Calculated properties

α-Mg2SiO4 | an estimate of the branch point (r2SCAN) | charge neutrality level above the VBM: 4.16 eV